Calculated properties

PBEsol+DMFT run on Co2NiAl4 (space group R3m) finished: Sommerfeld parameter γ = 19.117 mJ/(mol K²)